Simulation summary

CaCrP2O7 (Cc) by HSE06, on the structure from r2SCAN+U, of the electrons alone, at long wavelengths → refractive index from the HSE06 hybrid functional 1.665, HSE06 birefringence 0.021